{"compound": "orthorhombic barium magnesium germanide Ba3MgGe2", "space_group": "Ibam", "method": "r2SCAN with spin–orbit coupling", "remark": "The undoped crystal's own electrons and holes change the coefficient by 10 μV/K or more up to 10¹⁹ per cm³ at 600 K and up to 10²⁰ at 900 K, and the second set's often at heavier doping and lower temperature too. Those values, of which some even have their sign reversed, hang on the gap, and on giving electrons and holes the same relaxation time. r2SCAN usually makes a gap too narrow. HSE06 gives these bands a gap of 0.46 eV", "undoped electrical conductivity over relaxation time along the a axis at 300 K [×10¹⁸ per Ω m s]": 0.0084, "undoped electrical conductivity over relaxation time along the a axis at 600 K [×10¹⁸ per Ω m s]": 0.42, "undoped electrical conductivity over relaxation time along the a axis at 900 K [×10¹⁸ per Ω m s]": 1.9, "σ_b/τ (undoped, 300 K) [×10¹⁸ per Ω m s]": 0.0022, "σ_b/τ (undoped, 600 K) [×10¹⁸ per Ω m s]": 0.12, "σ_b/τ (undoped, 900 K) [×10¹⁸ per Ω m s]": 0.59}